Simulation summary

Calculations on TlIn$_2$H$_3$F$_6$ (space group C2/m, monoclinic) with DFT (r2SCAN) (remark: doubtful: the cell and its end members may not have kept one structure) yield a mixing energy relative to TlHF$_2$ and InHF$_2$ in the R$\bar{3}$m structure of -0.129 meV atom⁻¹.